Computed values

crystal & space group & functional & result \\
\hline
CdHgTe$_3$Zn & P3m1 & PET-MAD-S 1.6 (machine-learned potential) & volume of the conventional unit cell (Z = 1) 198.0 Å³ \\
Al$_2$CaFe$_2$O$_7$ & R$\bar{3}$c & PBE+U & unit cell volume (hexagonal axes, 72 atoms) 1208 Å³ \\
CdS$_3$Si & R$\bar{3}$ & optPBE-vdW & conventional cell volume (hexagonal axes, Z = 6) 591.1 Å³ \\
Al$_3$PtTi & P3m1 & SevenNet-l3i5 (machine-learned potential) & volume of the conventional unit cell 85.14 Å³; number of formula units Z 1 \\